According to strained cells' levels (r2SCAN, without spin-orbit coupling), triclinic NbSe2Br2 [#2] has a hole deformation potential Ξ_h of 0.8 eV.
According to r²SCAN, Zn3P2S8 [P-3m1] has a zinc electric field gradient (V_zz) of 4.30 ×10²¹ V/m², a Zn-site field-gradient asymmetry parameter of 0.01, a magnitude of the Zn quadrupole coupling constant of 12.7 MHz, a highest Zn NQR frequency of 3.81 MHz and a phosphorus electric field gradient (V_zz) of 0.00 ×10²¹ V/m².
According to r²SCAN, the (103) surface of Zn2GeS4 [I-4] (remark: may be polar) has an E_surf of 0.6 J/m².
At the r²SCAN level, orthorhombic InCd2Ca3 [#65] shows a 4d-projected electron count per Cd site in the occupied bands of 10, a mean energy of the filled cadmium 4d states measured from the Fermi level of -8.97 eV, a 5s-projected electron count per In site in the occupied bands of 1.7, a mean energy of the filled indium 5s states measured from the Fermi level of -5.23 eV, a 5p-projected electron count per In site in the occupied bands of 3.3 and a mean energy of the filled indium 5p states measured from the Fermi level of -1.40 eV.
According to r2SCAN shifted to the HSE06 gap, Ag2Se2O7 [C2/m] has a calculated absorption onset energy minus bandgap of 0.70 eV, an optical absorption edge at 10 μm⁻¹ (direct transitions only) of 3.25 eV, a direct-transition absorption coefficient α(589 nm) of 0.00 per μm and an ideal PCE at 0.5 μm absorber thickness (direct transitions only) of 7.2 %.
According to r²SCAN, monoclinic Ga2CuSr8 [#12] has a minimum Sr–Ga interatomic distance of 3.23 Å and a minimum Sr–Cu interatomic distance of 3.36 Å.
At the r²SCAN level, tetragonal Cr4CaC4 [#87] shows a plasma frequency ω_p of 2.14 eV, an rms electron group velocity at E_F of 2.32 ×10⁵ m/s, a product of electrical resistivity ρ and carrier mean free path λ of 26.7 ×10⁻¹⁶ Ω m², a lowest plasma frequency ω_p of 2.00 eV, an ω_p,max of 2.40 eV and a best-axis ρλ of 22.2 ×10⁻¹⁶ Ω m².
According to r²SCAN, Y3MgRuIr2Zn2 [Amm2] has a stiffness coefficient c11 of 144 GPa, a stiffness coefficient c12 of 98.6 GPa, a stiffness coefficient c13 of 92.2 GPa, a stiffness coefficient c22 of 157 GPa, a stiffness coefficient c23 of 72.1 GPa and a stiffness coefficient c33 of 158 GPa.
According to HSE, W_{Sb} in monoclinic RhSr2SbO6 [#14] has a donor level (0/+1) above E_v of 1.93 eV and a donor ionization energy (0/+1) of 0.10 eV.
At the r2SCAN+rVV10 with HSE06 band edges level, the CaMg2Sb2(0001) [P-3m1]/copper indium sulfide (110) [I-42d] heterojunction shows a valence band offset E_v(CaMg2Sb2) − E_v(CuInS2) of 0.737 eV and a conduction band offset E_c(CaMg2Sb2) − E_c(CuInS2) of 0.723 eV.
At the r²SCAN level, TlSr2Al2F11 [I4/mmm] shows a thallium electric field gradient (V_zz) of -3.89 ×10²¹ V/m², a Tl-site field-gradient asymmetry parameter of 0.00, a strontium electric field gradient (V_zz) of -1.04 ×10²¹ V/m², a Sr-site field-gradient asymmetry parameter of 0.00, a magnitude of the Sr quadrupole coupling constant of 7.66 MHz and a highest Sr NQR frequency of 1.28 MHz.
According to r2SCAN+rVV10, triclinic RhGd6Cl10 [#2] has a 3p-projected electron count per Cl site in the occupied bands of 5.4 and a centroid of the occupied Cl 3p PDOS (E_VBM = 0) of -6.00 eV.
According to HSE06+SOC, holes in Ca4P2O [I4/mmm] has a thermopower at 300 K for a doping level of 1e+18 cm⁻³ of 521 uV/K, a thermopower at 300 K for a doping level of 1e+19 cm⁻³ of 327 uV/K, a thermopower at 300 K for a doping level of 1e+20 cm⁻³ of 161 uV/K and a thermopower at 300 K for a doping level of 1e+21 cm⁻³ of 57 uV/K.
At the r²SCAN level, tetragonal ordered Mg0.5Zn0.5Al [#139] shows a calculated E_gap of 0.0 eV.
According to r2SCAN+rVV10, CoAl(110) on W2C(111) (ζ-Fe2N structure) has an ideal work of separation (W_sep) of 3.48 J/m², a W_adh (upper limit 2 × metal surface energy) of 3.48 J/m², an angle of contact of 73 deg and a separation between the metal and substrate slabs of 1.76 Å.
At the SCAN level, rhombohedral As2S2Se [#166] (on the lattice of Sc2S2Se) shows a calculated direct band gap of 0.885 eV.
According to HSE, monoclinic ThCu2Rb2S4 [#12] has a calculated lowest direct bandgap of 1.98 eV, a calculated energy gap including spin-orbit interaction of 1.97 eV and a calculated direct gap E_g,dir with spin-orbit coupling included of 1.97 eV.
According to r²SCAN, tetragonal GaZnY2 [#123] has a bare conduction-electron plasma energy E_p of 4.14 eV, a lowest-energy plasmon of 13.31 eV, a solar absorptance α_s (opaque) of 45 %, a T_vis of a 10 nm film of 19 %, a hyperbolic bandwidth of 0.00 eV and an absorptive part ε_2 of the interband dielectric function averaged from 800 to 2500 nm of 14.
At the r2SCAN+U level, monoclinic Co7Sb2O12 [#5] shows a B/G ratio of 2.71, a longitudinal speed of sound of 6.32 km/s, a transverse acoustic velocity of 3.14 km/s, a v_m of 3.53 km/s, a Debye temp. of 467 K and a minimum lattice contribution to the thermal conductivity of 1.4 W/m·K.
At the GGA-PBEsol level, rhombohedral MgB2GeO6 [#148] (+1.5% biaxial strain in the (11-20) plane) shows a calculated direct band gap of 4.389 eV.
According to r²SCAN, orthorhombic Zn9Ir2Y3 [#71] has a Fermi-level density of states of 0.58 per eV per atom.
According to r²SCAN, the a-Dy2Mg2O5/gallium nitride interface (remark: a learned potential made the glass) has a density of the dielectric of 6.246 g/cm³ and a high-frequency dielectric constant of the insulator of 3.483.
At the r²SCAN level, rhombohedral ordered Ge0.5Si0.5 [#166] shows a calculated density of 3.91 g/cm³, a signed distance to the hull of all other phases (positive above) of 14 meV atom⁻¹ and a cohesive energy per atom of 4.26 eV/atom.
According to r2SCAN+U, Ba3Ta2VO9 [P-3m1] (at 600 K) has a median mean free path of heat carriers of 17 nm, a median group velocity of heat-carrying phonons of 2.8 km/s and a median τ_ph (heat carriers) of 5.6 ps.
According to r2SCAN+rVV10, orthorhombic CoSbTe3 [#62] has an avg. Bader vol. (Co) of 12.4 Å³, an avg. Bader vol. (Sb) of 26.6 Å³ and an avg. Bader vol. (Te) of 30.7 Å³.
At the r²SCAN level, monoclinic ZrBi3AuNa2S8 [#12] shows a cell volume per atom of 24 Å³ per atom.
According to r²SCAN, hexagonal SnCrO2 [#194] (+1.5% biaxial strain in the (11-20) plane, other dimensions held) has a DOS within ~0.2 eV of E_F of 0.103 states/eV per atom, a degree of spin polarisation around E_F of 5.45 %, a maximum site-projected spin moment of 2.646 Bohr magnetons, an energy difference ΔE with respect to the unstrained lattice of 6.280 meV atom⁻¹ and an average in-plane normal stress (+ tensile, − compressive) of 4.971 GPa.
At the r2SCAN+U level, triclinic Fe3Ba2HP6O22 [#2] shows an effective electron mass in the a direction of 15 m₀.
At the r²SCAN level, Zr2Mn3Fe [C2] shows a plasma frequency ω_p of 1.97 eV, an rms electron group velocity at E_F of 1.56 ×10⁵ m/s, a product of electrical resistivity ρ and carrier mean free path λ of 20.9 ×10⁻¹⁶ Ω m², a lowest plasma frequency ω_p of 1.88 eV, an ω_p,max of 2.07 eV and a best-axis ρλ of 19.7 ×10⁻¹⁶ Ω m².
At the r2SCAN shifted to the HSE06 gap level, CdFePa2O8 [I-4] shows a static refractive index n(0) of 2.46, an electronic contribution to the dielectric constant of 6.07, a refractive index n (λ = 589 nm) of 2.71, a birefringence Δn at long wavelengths of 0.094, a birefringence Δn at 589 nm of 0.354 and an optical absorption edge at 1 μm⁻¹ (direct transitions only) of 1.82 eV.
According to HSE, trigonal Rb3ClBr2 [#164] has a bulk modulus of 13 GPa.
At the r2SCAN+rVV10 level, triclinic C4H10CaN2O5 [#2] shows a stiffness coefficient c45 of 1.8 GPa, a stiffness coefficient c46 of 0.5 GPa and a stiffness coefficient c56 of 2.1 GPa.